Computed values

We ran r2SCAN+rVV10 on SnPb3Cl8 [C2] and found that its computed energy gap is 2.77 eV.
We ran r2SCAN on the (001) surface of Ta [P-421m] (ending in 11 Ta over 4 Ta) and found that its work function is 4.31 eV. In experiments on Ta (Im-3m), the work function is 4.15 eV (single crystal, (001) face).
We ran r2SCAN on LaTaVGe2 [I-4m2] and found that its electron occupation of the 5d subshell per lanthanum atom is 2.2, its occupied La 5d band center relative to the Fermi level is -2.58 eV, its electron occupation of the 4f subshell per lanthanum atom is 0.2, its occupied La 4f band center relative to the Fermi level is -1.65 eV, its electron occupation of the 5d subshell per tantalum atom is 4.1 and its occupied Ta 5d band center relative to the Fermi level is -1.87 eV.
We ran r2SCAN+rVV10 shifted to the HSE06 gap on C10H12O8 [P-1] and found that its static index of refraction (electronic only) is 1.61, its ε∞ is 2.59, its refractive index at 589 nm is 1.63, its Δn (long-wavelength limit) is 0.133, its optical anisotropy Δn (589 nm) is 0.152 and its Abbe value is 35.
When PaNaRb2Te4 [P2/m] (300 K) is calculated with r2SCAN+rVV10, the heat-carrier mean free path (median) is 12 nm, the v_median of heat-carrying phonons is 1.3 km/s and the median τ of heat-carrying phonons is 9.0 ps.
We ran HSE06 on the (10-11) surface of YAB (YAl3(BO3)4) [R32] (ending in O over O and Al, from the bulk band edges) and found that its E_vac − E_VBM is 8.91 eV.
When RbHg2InI4 [P1] is calculated with r2SCAN+rVV10, the nearest-neighbour In–I distance is 2.71 Å, the smallest mercury–mercury separation d_min is 3.23 Å and the nearest-neighbour Rb–I distance is 3.67 Å.
We ran r2SCAN+rVV10 with HSE06 band edges on a Se monovacancy in GaAgSiSe4 [I-4] (at the chemical potential limit most favorable to the defect) and found that its formation energy at the VBM for charge state +2 is 0.66 eV, its formation energy at the VBM for charge state +1 is 1.70 eV, its formation energy at the VBM for charge state 0 is 1.49 eV, its formation energy at the VBM for charge state -1 is 2.97 eV and its formation energy at the VBM for charge state -2 is 4.96 eV.
We ran r2SCAN on Al6Ge5 [R-3c] and found that its atomic volume is 20.1 Å3/atom.
We ran r2SCAN + spin-orbit coupling on TiHfS6 [Pm] (remark: The undoped crystal's own electrons and holes change the coefficient by 10 μV/K or more up to 10¹⁹ per cm³ at 900 K, and the second set's often at heavier doping and lower temperature too. Those values hang on the gap, and on giving electrons and holes the same relaxation time. r2SCAN usually makes a gap too narrow. HSE06 gives these bands a gap of 1.46 eV) and found that its S (undoped, highest-σ direction, 600 K) is -151 uV/K, its S (undoped, highest-σ direction, 900 K) is -51 uV/K, its 600 K undoped thermopower along the axis of second-highest σ is 490 uV/K, its 900 K undoped thermopower along the axis of second-highest σ is 340 uV/K, its 600 K undoped thermopower along the axis of third-highest σ is 284 uV/K and its 900 K undoped thermopower along the axis of third-highest σ is 397 uV/K.
When CaGaH5 [P21] is calculated with r2SCAN, the atomic volume is 10.6 Å3/atom.
We ran r2SCAN on GaMnNb6 [Pm-3] and found that its C11 is 314 GPa, its C12 is 86.1 GPa and its C44 is 76.5 GPa.